DFT results

- NaSb(PO4)2 (C2/m): r2SCAN+rVV10 formation energy -2.17 eV/atom
- Th3Pd4Cu4 (Immm): GGA-PBEsol formation energy -0.49 eV/atom
- TlInS2-III: r2SCANh formation energy -0.72 eV/atom
- NiAg3 (P-6m2): PET-OMat-S (machine-learned potential) formation energy 0.16 eV/atom